DFT results

pyrite-type osmium diselenide | PET-OMAD-S (machine-learned potential) | volume of the unit cell: 209.0 Å³ | number of atoms in the cell: 12
zirconium silicate [P321] | MACE-MPA-0 (machine-learned potential) | volume of the unit cell: 249.8 Å³ | number of atoms in the cell: 12 | volume per atom: 20.81 Å³
magnesium gallium selenide [P-42m] | LAK | volume of the unit cell: 183.7 Å³ | number of atoms in the cell: 7
LaYN2 [P4/mmm] | revTPSS | volume of the unit cell: 66.78 Å³ | number of formula units Z: 1
FePt2Ni [R3m] | PET-OMat-S (machine-learned potential) | volume of the unit cell (hexagonal axes): 165.2 Å³ | number of atoms in the cell: 12
HgMg3O4 [P-4m2] | MACE-MPA-0 (machine-learned potential) | volume of the unit cell: 108.2 Å³ | number of formula units Z: 1
MgSnSe3 [R-3] | DFT-PBEsol | volume of the unit cell (hexagonal axes, Z = 6): 729.5 Å³ | volume per atom: 24.32 Å³
CaBi2SnO8 [P-1] | DFT (r2SCAN) | volume of the unit cell (Z = 1): 163.6 Å³
Er3Co6Sn5 [Immm] | DFT-PBE | volume of the unit cell (28 atoms): 509.0 Å³
Ti4FeNi [P4/mmm] | DFT (r2SCAN) | volume of the unit cell: 85.30 Å³ | number of atoms in the cell: 6 | volume per atom: 14.22 Å³
TiCu2Si2 [I4/mmm] | DFT (r2SCAN) | volume of the unit cell: 134.3 Å³ | number of atoms in the cell: 10
Mg2B [Fm-3m] | DFT (r2SCAN) | volume of the unit cell (12 atoms): 193.6 Å³
MnP-type ZrTe [Pnma] | PET-MAD-S 1.6 (machine-learned potential) | volume of the unit cell: 198.8 Å³ | number of atoms in the cell: 8
Sr3Pt4Ga2 [C2/m] | DFT (r2SCAN) | volume of the unit cell: 407.7 Å³ | number of formula units Z: 2 | volume per atom: 22.65 Å³
Sr4SeS2Te [Pmmm] | DFT (r2SCAN) | volume of the unit cell: 248.5 Å³ | number of formula units Z: 1
C16H32CoN2O16P4 [P-1] | r²SCAN+rVV10 | volume of the unit cell (Z = 1): 668.1 Å³
aluminum tantalate [I41md] | MACE-MPA-0 (machine-learned potential) | volume of the unit cell: 255.0 Å³ | number of atoms in the cell: 24
Ca3ZnO4 [Cmmm] | DFT (r2SCAN) | volume of the unit cell (16 atoms): 203.4 Å³
SrZn2In5 [Immm] | DFT (r2SCAN) | volume of the unit cell: 399.2 Å³ | number of atoms in the cell: 16
AlInGa2PSb3 [P1] | DFT-PBEsol | volume of the unit cell (8 atoms): 223.1 Å³
RbLiPtF6 [P-31c] | DFT-PBEsol | volume of the unit cell: 298.2 Å³ | number of formula units Z: 2 | volume per atom: 16.57 Å³
Rb2LaOsO6 [Fm-3m] | DFT-PBEsol | volume of the unit cell (40 atoms): 619.2 Å³ | volume per atom: 15.48 Å³
VRuRhZn [F-43m] | MACE-MPA-0 (machine-learned potential) | volume of the unit cell (16 atoms): 217.9 Å³
SrIr4In2Ge4 [I-42m] | DFT (r2SCAN) | volume of the unit cell (22 atoms): 423.1 Å³
thallium bismuth selenide [R-3m] | DFT-PBE | volume of the unit cell (hexagonal axes, 12 atoms): 370.1 Å³
ferroelectric lithium niobate [R3c] | PW91 | volume of the unit cell (hexagonal axes): 326.1 Å³ | number of atoms in the cell: 30
zinc blende ZnSe [F-43m] | r²SCAN+D3(BJ) | volume of the unit cell: 178.0 Å³ | number of atoms in the cell: 8
MgMoN2 [P63/mmc] | DFT (r2SCAN) | volume of the unit cell (Z = 2): 77.12 Å³
Ti3Mn2Fe [P4/mmm] | DFT (r2SCAN) (remark: doubtful) | volume of the unit cell: 81.42 Å³ | number of formula units Z: 1 | volume per atom: 13.57 Å³
AgHg2GaS4 [Pmn21] | r²SCAN+rVV10 | volume of the unit cell: 373.6 Å³ | number of formula units Z: 2
ZrTiTa10 [C2/m] | EAM (force field) | volume of the unit cell: 439.5 Å³ | number of atoms in the cell: 24
Hg3Sb2As4 [C2/c] | r²SCAN+rVV10 | volume of the unit cell: 934.6 Å³ | number of atoms in the cell: 36